{"compound": "Ba3WO5Cl2", "space_group": "Amm2", "method": "r²SCAN+rVV10", "density [g/cm³]": 5.43, "energy above competing phases [meV/atom]": 51, "cohesive energy [eV/atom]": 5.87}
{"compound": "BaAlGe", "space_group": "P-6m2", "system": "(10-11) surface", "method": "PET-MAD (on structures that it relaxed, not DFT)", "barrier to splitting gaseous NH3 by a learned potential, which relaxed the structures [eV]": 0.27, "barrier to splitting adsorbed NH3 by a learned potential, which relaxed the structures [eV]": 0.96}
{"compound": "CO2-V", "method": "rev-vdW-DF2", "remark": "doubtful", "hole mass (harmonic mean over directions) [m_e]": 2.448}
{"compound": "double perovskite Cs2AgAsCl6", "space_group": "Fm-3m", "method": "r²SCAN", "density [g/cm³]": 3.86, "energy above competing phases [meV/atom]": 1, "cohesive energy [eV/atom]": 2.92}
{"compound": "rhombohedral Sr2Au6Cd11", "space_group": "R-3m, rhombohedral", "method": "r²SCAN", "density [g/cm³]": 10.38, "energy above competing phases [meV/atom]": 37, "states at Fermi level [per eV per atom]": 0.35}
{"compound": "rock-salt BaS", "space_group": "Fm-3m, cubic", "system": "+1.5% biaxial strain in the (111) plane, other dimensions held", "method": "PBEsol", "mean distance to the nearest neighbour [Å]": 3.202, "shortest distance from Ba to its first shell of neighbours [Å]": 3.202, "longest distance from Ba to its first shell of neighbours [Å]": 3.202}
{"compound": "trigonal Ba2Sr2Bi2O9", "space_group": "P-3m1, trigonal", "method": "r²SCANh", "theoretical least direct gap [eV]": 1.74, "theoretical band gap with spin-orbit coupling [eV]": 1.61, "density [g/cm³]": 6.89, "energy above competing phases [meV/atom]": 48}
{"compound": "Cd3SeTe2", "space_group": "Imm2", "method": "PBEsol", "energy of formation [eV/atom]": -0.43}
{"compound": "tetragonal CsBa2PdH5", "space_group": "I4/mcm, tetragonal", "method": "r²SCAN", "density [g/cm³]": 4.89, "cohesive energy [eV/atom]": 2.77}
{"compound": "NaAlF4", "space_group": "Cmcm", "method": "r²SCAN+rVV10", "energy of formation [eV/atom]": -3.64}
{"compound": "rhombohedral CaCdSn2O6", "space_group": "R3, rhombohedral", "method": "MACE-MPA-0+D3(BJ) (machine-learned potential)", "energy of formation [eV/atom]": -2.11}
{"compound": "hexagonal Pa2U", "space_group": "P6_3/mmc, hexagonal", "method": "PBE", "density [g/cm³]": 16.66, "energy above competing phases [meV/atom]": 178, "cohesive energy [eV/atom]": 6.54, "states at Fermi level [per eV per atom]": 2.88}
{"compound": "monoclinic LiHgSbS3", "space_group": "Cc, monoclinic", "method": "r²SCAN+rVV10", "remark": "without LO-TO splitting", "top optical phonon [cm-1]": 350}
{"compound": "Ni2MnTeO6", "space_group": "R3", "method": "r²SCAN+U", "density [g/cm³]": 6.04}
{"compound": "trigonal HfMo3N4", "space_group": "P-3m1, trigonal", "method": "PBE", "energy of formation [eV/atom]": -0.59}
{"compound": "cubic In4PN3", "space_group": "P-43m, cubic", "method": "r²SCAN", "transverse speed of sound in a polycrystal [km/s]": 2.688, "elastic Debye temperature [K]": 343.3}
{"compound": "tetragonal KNa4Au", "space_group": "P4/mmm, tetragonal", "method": "r²SCAN, for the best-conducting or the mean polarisation", "energy of the lowest plasmon for the best-conducting or the mean polarisation [eV]": 6.03}
{"compound": "RbYTe2", "space_group": "R-3m", "method": "LDA", "static permittivity": 13.1}
{"compound": "tetragonal Ce3Ni2B2N3", "space_group": "I4/mmm, tetragonal", "method": "PBE", "shear modulus [GPa]": 87, "Young's modulus [GPa]": 221}
{"compound": "orthorhombic MgTi3N4", "space_group": "Cmmm, orthorhombic", "method": "r²SCAN", "energy of formation [eV/atom]": -1.74}
{"compound": "tetragonal CsSrF3", "space_group": "I4/mcm, tetragonal", "method": "HSE06", "theoretical band gap [eV]": 8.55}
{"compound": "CaPtAl", "space_group": "Pnma", "method": "PBE", "shear modulus [GPa]": 29, "Young's modulus [GPa]": 79}
{"compound": "orthorhombic CsNO3", "space_group": "Pmmn, orthorhombic", "method": "G₀W₀@r²SCAN (with r²SCAN's spin-orbit coupling added)", "theoretical least direct gap by G0W0 with spin-orbit coupling [eV]": 7.24, "theoretical excess of the least direct gap over the band gap by G0W0 with spin-orbit coupling [eV]": 0.00}
{"compound": "monoclinic YFe2O4", "space_group": "P2_1/m, monoclinic", "method": "r²SCAN+U", "density [g/cm³]": 4.98, "energy above competing phases [meV/atom]": 36}
{"compound": "tetragonal TiMoC", "space_group": "I-4m2, tetragonal", "method": "PBEsol", "lowest optical phonon at the zone centre (negative if imaginary) [cm⁻¹]": 161.6, "resistivity from phonons at 300 K (in the basal plane) [μΩ cm]": 42.70, "resistivity from phonons at 300 K (along c) [μΩ cm]": 41.56, "electron-phonon coupling constant λ": 0.380, "electrons' mean free path at 300 K [nm]": 3.863}
{"compound": "BiSbTe3", "system": "atomically thin sheet, two layers, parallel, Te over a deeper Te", "method": "PET-MAD-S 1.6+D3(BJ) (machine-learned potential)", "binding energy of the two layers [J/m²]": 0.337}
{"compound": "Ca2SnO4", "space_group": "Pbam", "method": "r²SCAN", "hole mass in the heaviest direction [mₑ]": 4.14, "holes' distance to the next band at their edge [eV]": 0.05, "electrons' least distance to the next band, among the states near their edge [eV]": 1.30, "holes' least distance to the next band, among the states near their edge [eV]": 0.00}
{"compound": "orthorhombic Mn3SiO8", "space_group": "Cmmm, orthorhombic", "method": "r²SCAN", "density [g/cm³]": 5.03, "energy above competing phases [meV/atom]": 48, "cohesive energy [eV/atom]": 5.30}
{"compound": "orthorhombic Ba3SrCuO5", "space_group": "Cmcm, orthorhombic", "method": "r²SCAN", "lead of parallel spins over the best other order [meV per magnetic atom]": -76.2}
{"compound": "tetragonal KNa3Mg4Sb4", "space_group": "I4mm, tetragonal", "method": "PBEsol", "remark": "doubtful", "mean electronic relative permittivity": 9.002, "long-wavelength refractive index (mean over directions)": 3.000}
{"compound": "tetragonal MnI2·4H2O", "space_group": "P4/m, tetragonal", "method": "r²SCAN with spin-orbit coupling in second variation", "orbital moment of the most magnetic atom in r2SCAN [μB]": 0.011}
{"compound": "monoclinic Ba2LuPuO6", "space_group": "C2/m, monoclinic", "method": "r²SCAN", "energy to give off O2 [eV per molecule]": 7.02, "mass that the first step gives off as O2 [%]": 1.0}